First-principles data

AuHgSc (space group Cmcm, #63) by DFT-LDA (remark: doubtful: it includes the strain energy of another functional's geometry) -> ΔE relative to P-62m -35.65 meV per atom